Within r²SCAN+U, monoclinic MoSiO<sub>4</sub> (Cc) is found to have a unit cell volume (24 atoms) of 252.7 Å³ and a volume per atom of 10.53 Å³.

Within hybrid DFT (HSE06), Nb2MoGe2 (P4/mbm) is found to have a volume of the conventional unit cell (Z = 2) of 160.1 Å³.

Within DFT (r2SCAN), monoclinic TiTa<sub>2</sub>Nb<sub>2</sub> (C2/m) is found to have a unit cell volume of 178.4 Å³, a number of atoms in the cell of 10 and a volume per atom of 17.84 Å³.

Within MACE-MPA-0 (machine-learned potential), orthorhombic V<sub>5</sub>Ir (Cmmm) is found to have a cell volume (Z = 2) of 162.7 Å³ and a volume per atom of 13.56 Å³.

Within DFT (PBEsol), CaMgAu2Ga (I-4m2) is found to have a unit-cell volume (10 atoms) of 207.6 Å³.

EuAs2O4 (C2/m, #12) was studied in DFT (r2SCAN), where its unit cell volume (28 atoms) equals 523.3 Å³.

monoclinic Ga<sub>3</sub>Al<sub>2</sub>As<sub>4</sub>Sb (Cm) was studied in DFT (PBEsol), where its volume of the unit cell equals 477.4 Å³ and its number of formula units Z equals 2.

trigonal Ba<sub>2</sub>CaBi<sub>2</sub> (P-3m1) was studied in r²SCAN+rVV10, where its unit cell volume (5 atoms) equals 212.5 Å³.